DFT results

Nb3PoCl7 [P63mc, hexagonal] was studied in r2SCAN+rVV10, where its calculated energy band gap equals 0.83 eV.
the Ga2GeSe(101) surface [I-42d, tetragonal] (a half-occupied layer of Ga termination above Se) was studied in DFT (r2SCAN), where its surface energy equals 0.78 J m⁻².
Within DFT (r2SCAN), HfMnCoGe [F-43m, cubic] is found to have a lowest Γ-point phonon frequency excluding acoustic modes (imaginary reported as negative) of 190.1 cm-1.
Within MACE-MPA-0 (machine-learned potential), Fe3MoAl2 [P3m1, trigonal] is found to have a ΔHf of -0.14 eV atom⁻¹.
CuMnVO4 [Cmcm, orthorhombic] was studied in r2SCAN+U, where its elastic modulus c44 equals 40.9 GPa, its elastic modulus c55 equals 38.1 GPa and its elastic modulus c66 equals 30.4 GPa.
Within r2SCAN with spin–orbit coupling, BaLuCuS3 [Cmcm, orthorhombic] is found to have a spin splitting ΔEVB of 0.00 meV, an α (VB spin splitting) of 0.00 eV Å, an energy separation of the spin-split conduction bands of 0.00 meV and a CB spin-splitting coefficient α of 0.00 eV Å.
half-Heusler CePtBi was studied in r2SCAN+rVV10, where its number of 6s electrons per bismuth atom in filled states equals 1.6, its centroid of the occupied Bi 6s PDOS (E_VBM = 0) equals -11.35 eV, its number of 6p electrons per bismuth atom in filled states equals 3.4 and its centroid of the occupied Bi 6p PDOS (E_VBM = 0) equals -2.92 eV.
Within DFT (r2SCAN), β-Zr2O(PO4)2 is found to have an RMS atomic displacement (O, a axis, 298 K) of 0.101 Å, a r.m.s. amplitude of vibration of oxygen parallel to the b axis at 298 K of 0.093 Å and an rms displacement of O along c at 298 K of 0.089 Å.
Within DFT (r2SCAN), ZnCdSn3O8 [Cm, monoclinic] (+1.5% uniaxial strain along [010], other dimensions held) is found to have a lowest Γ-point phonon frequency excluding acoustic modes (imaginary reported as negative) of 96.42 cm-1, a mean high-frequency relative permittivity of 3.990 and a direction-averaged n(0) of 1.998.
Cs2GeSe2S [C2/m, monoclinic] was studied in r2SCAN+rVV10, where its dE_g/dP equals 17.4 meV/GPa, its calculated dE_g/d ln V equals -0.27 eV, its calculated change in the smallest direct energy gap per unit volumetric strain equals -0.47 eV and its B equals 15.4 GPa.
Zn2FeWO6 [P21/c] was studied in hybrid DFT (HSE06), where its calculated smallest direct band-gap energy Eg,dir equals 2.12 eV and its calculated band gap including spin-orbit coupling equals 2.04 eV.
Within hybrid DFT (HSE06), I on Te's site in Ga2Te5 [I4/m] (site 8h at 0.19 0.33 0) (remark: further charges may be stable) is found to have a (+/0) CTL above the VBM of 1.51 eV and a (+/0) CTL below the CBM of 0.00 eV.